Simulation summary

[r2SCAN+U] Gd3FeO6 (Cmc21): unit cell volume (40 atoms) = 556.4 Å³
[PET-MAD-S 1.6 (machine-learned potential)] D022 MoAl3: unit cell volume (8 atoms) = 118.2 Å³
[DFT-PBEsol] Ag-Mo compound AgMo3 (#123): unit cell volume = 62.91 Å³, number of atoms in the cell = 4, volume per atom = 15.73 Å³
[SevenNet-l3i5 (machine-learned potential)] Ti-Ir-Pd compound Ti6IrPd (#187): unit cell volume (Z = 1) = 130.5 Å³